DFT results

- mercury thorium fluoride (HgThF6) in Fm-3m, No. 225: r2SCAN splitting of the top two valence bands 0.00 eV
- Ba3GeO5 in R3m: r2SCAN splitting of the top two valence bands 0.00 eV
- RbVO2(SO4)·3H2O in P21, No. 4: r2SCAN splitting of the top two valence bands 0.00 eV
- Cs2Li2CeSe4 in C2/m: r2SCAN+rVV10 splitting of the top two valence bands 0.27 eV
- SrGeAs2 in I-42d, No. 122: r2SCAN+rVV10 splitting of the top two valence bands 1.55 eV
- rubidium thallium niobium sulfide (Rb2TlNbS4) in I-4, No. 82: r2SCAN+rVV10 splitting of the top two valence bands 0.94 eV
- copper magnesium iodide (Cu2MgI4) in P-42m, No. 111: r2SCAN+rVV10 splitting of the top two valence bands 0.00 eV
- VO(AsO4) in Pnma: r2SCAN splitting of the top two valence bands 0.00 eV
- barium silver gallium selenide (Ba7AgGa5Se15) in P31c, No. 159: r2SCAN+rVV10 splitting of the top two valence bands 0.00 eV
- sodium barium gallium sulfide (NaBaGaS3) in Pnma, No. 62: r2SCAN splitting of the top two valence bands 0.00 eV
- Cs2Si(OH)6 in R-3: r2SCAN splitting of the top two valence bands 0.00 eV
- Sr2Hf7O16 in R-3: r2SCAN splitting of the top two valence bands 0.10 eV
- cadmium beryllium sulfide (Cd3BeS4) in P-43m, No. 215: r2SCAN splitting of the top two valence bands 0.00 eV
- C13H17NO4 in P-1, No. 2: r2SCAN+rVV10 splitting of the top two valence bands 0.16 eV
- La3BiO4Br4 in Pmm2, No. 25: r2SCAN+rVV10 splitting of the top two valence bands 0.04 eV
- cadmium gold fluoride (CdAu2F8) in P4/mcc, No. 124: r2SCAN splitting of the top two valence bands 0.00 eV